r²SCAN+rVV10 gives RbHgUCl6 in P-31c a Rb 4p electron count per atom (filled states) of 6.0, a mean energy of the filled rubidium 4p states measured from the valence band edge of -10.58 eV, a Hg 5d electron count per atom (filled states) of 10, a mean energy of the filled mercury 5d states measured from the valence band edge of -4.22 eV, a U 6d electron count per atom (filled states) of 2.4 and a U 5f electron count per atom (filled states) of 2.7.

r²SCAN+U gives Sr$_6$Ca$_2$Co$_3$Fe$_5$O$_{24}$ in P2, #3 a principal component of the electric field gradient at the calcium site of -1.30 ×10²¹ V/m², an EFG asymmetry parameter η at the Ca site of 0.31, a Ca quadrupolar coupling constant C$_Q$ (absolute value) of 1.28 MHz and a highest pure quadrupole resonance frequency of calcium of 0.272 MHz.

SOGGA11 gives a neutral Si-on-Ge antisite defect (next to 3 Ge, 2 Si, 2 Ti and 3 V) in Ti$_3$VGe$_4$Si$_4$ in C2, #5 (36-atom cell, from the pure elements) (remark: doubtful: it includes the strain energy of another functional's geometry) a defect formation energy of -0.04 eV.

r²SCAN+rVV10 predicts that RbLaSeS in R3m, #160 (at 600 K) has an a-axis lattice thermal conductivity of 1.7 W/m·K, a lattice thermal conductivity along the b axis of 1.7 W/m·K and a lattice thermal conductivity along the c axis of 0.91 W/m·K.

LAK gives NiIrGe$_2$ in Pmc2$_1$, #26 (1 + 1 superlattice) an E$_{form}$ of -0.26 eV/atom.

r2SCAN gives Er$_2$Mo$_3$Si$_4$ in P2$_1$/c, #14 a colour parameter L* of 75, a CIE a* of 0.00, a b* (CIELAB color) of 1 and a CIELAB chroma of 1.

MS-PBEl gives Nb$_4$FeCu in P4/mbm, #127 (2 + 2 superlattice) an average DOS within approximately ±0.4 eV of the Fermi level of 1.092 states/eV per atom.

SevenNet-0 (machine-learned potential) predicts that KNa$_2$TlBrCl$_3$ in Pm, #6 (+1.5% biaxial strain in the (001) plane) has a lowest optical phonon frequency at Γ (imaginary shown as negative) of 41.92 cm⁻¹.

r2SCAN predicts that K$_2$Al$_2$O$_3$F$_2$ in C2/m, #12 has a shortest Al–O bond length of 1.73 Å, a shortest Al–F bond length of 1.74 Å, a shortest K–F bond length of 2.66 Å and a shortest K–O bond length of 2.66 Å.

r2SCAN gives Ca$_2$H$_3$Br in P$\bar{3}$m1, #164 a r2SCAN-calculated gap in the absence of spin-orbit effects of 2.10 eV.

r²SCAN+rVV10 predicts that Ag$_2$ZnSiTe$_4$ in I$\bar{4}$2m, #121 has a shortest Si–Te bond length of 2.54 Å, a shortest Zn–Te bond length of 2.68 Å and a shortest Ag–Te bond length of 2.75 Å.

PBEsol gives Ca$_2$MnO$_3$ in Immm, #71 (+3.6% uniaxial strain along [010], other dimensions held) a m$_e$* of 1.32 m₀.

HSE06 predicts that a Hg-on-Cd antisite defect in ordered Mg$_{0.5}$Hg$_{0.25}$Cd$_{0.25}$Se in I$\bar{4}$2m, #121 (remark: further charges may be stable) has a charge-state transition level (2+/0) referenced to the VBM of 0.10 eV and a charge-state transition level (2+/0) under the CBM of 1.88 eV.

r2SCAN gives Ni$_7$AlAs$_2$ in I4/mmm, #139 a Ni 3d electron count per atom (filled states) of 8.9, an E$_F$-referenced center of mass of the occupied Ni 3d partial DOS of -2.09 eV, an Al 3p electron count per atom (filled states) of 2.5, an E$_F$-referenced center of mass of the occupied Al 3p partial DOS of -4.13 eV, an As 4s electron count per atom (filled states) of 1.6 and an E$_F$-referenced center of mass of the occupied As 4s partial DOS of -12.74 eV.

r²SCAN+rVV10 gives ordered CsSe$_{0.5}$S$_{0.5}$ in P2$_1$/c, #14 an energy above the hull (EAH) of 39 meV/atom, an E$_{coh}$ per atom of 2.96 eV/atom and a density of 3.97 g/cm³.

r2SCAN gives ordered CaZr$_{0.5}$Ti$_{0.5}$As$_2$ in P2/m, #10 an elastic stiffness constant C$_{46}$ of 20.9 GPa.

WC predicts that ordered HgS$_{0.4}$Te$_{0.6}$ in I$\bar{4}$m2, #119 has a lowest optical phonon frequency at Γ (imaginary shown as negative) of 13.94 cm⁻¹.

r²SCAN+rVV10 gives C$_{18}$H$_{34}$N$_4$NiO$_{14}$ in P$\bar{1}$, #2 an E$_{form}$ of -0.60 eV/atom.

r2SCAN gives Na3TaNb2O6 in P-6m2 an E$_{form}$ of -2.45 eV/atom.

band alignment in G0W0 (on r²SCAN's bands) predicts that the (01-120) surface of Cd4ZnTe5 in R3m has a G0W0 ionization potential of the most stable surface of 6.22 eV and an E$_{vac}$ − E$_{CBM}$ (G_0W_0) of 4.44 eV.

r2SCAN predicts that La3ZnAlS7 in P63, no. 173 (at 300 K) has an ω at 50% κ$_{ph}$ accumulation of 37 cm⁻¹ and an ω at 90% κ$_{ph}$ accumulation of 98 cm⁻¹.

r2SCAN predicts that La$_3$Cu$_8$Ga$_3$ in C2/m, #12 has an interband imaginary permittivity ε″ at 3 eV of 11 and an interband imaginary permittivity ε″ at 5 eV of 7.0.

r²SCAN+U+rVV10 predicts that Ni$_5$CoBr$_{12}$ in C2/m, #12 has a paramagnetic Curie–Weiss temperature of 31 K.

HSE06 predicts that ordered HfCuSn$_{0.5}$Si$_{0.5}$As$_{0.25}$P$_{0.75}$ in Fmm2, #42 has a computed E$_g$ of 0.00 eV.

r²SCAN+rVV10 shifted to the HSE06 gap gives Cs$_2$GeTeS$_2$ in C2/m, #12 a computed blueshift of the absorption onset from the bandgap of 0.34 eV, a direct optical absorption onset E$_{onset}$ at 10 μm⁻¹ of 3.54 eV, a direct-transition absorption coefficient α(589 nm) of 0.00 per μm and a theoretical maximum power conversion efficiency of a 0.5 μm thick solar cell from direct absorption of 6.1 %.

r²SCAN+rVV10 gives KAuNpTe$_3$ in Cmcm, #63 a hole mass along the a-axis of 0.46 m₀ and a hole eff. mass (c direction) of 2.5 m₀.

r2SCAN gives Ti$_2$Co$_2$Pd in P4/mbm, #127 an E$_{form}$ of -0.32 eV/atom.

r2SCAN gives La$_3$Ni$_3$Sn in P6$_3$/m, #176 a Sn 5s electron count per atom (filled states) of 1.5, an E$_F$-referenced center of mass of the occupied Sn 5s partial DOS of -6.90 eV, a Sn 5p electron count per atom (filled states) of 3.0 and an E$_F$-referenced center of mass of the occupied Sn 5p partial DOS of -1.50 eV.

r²SCAN+rVV10 predicts that Sr$_4$InS$_5$ in I4, #79 has an elastic stiffness constant C$_{16}$ of -12.3 GPa.

PBEsol predicts that BaNi$_2$Ga$_5$ in Immm, #71 (remark: without LO-TO splitting) has a maximum zone-center phonon frequency (no LO-TO splitting) of 308 cm⁻¹.

SCAN predicts that Mo$_3$Ru in Pm$\bar{3}$n, #223 has an average DOS within approximately ±0.4 eV of the Fermi level of 1.007 states/eV per atom.

r2SCAN gives La2Ni2Zn in Cmmm an unscreened plasma frequency of 3.82 eV, a √⟨v_F²⟩ of 3.88 ×10⁵ m/s, a product of resistivity and mean free path of 14.1 ×10⁻¹⁶ Ω m², an ω$_p$,min of 2.90 eV, a largest intraband plasma frequency of 4.22 eV and a resistivity–mean free path product along the best axis of 12.0 ×10⁻¹⁶ Ω m².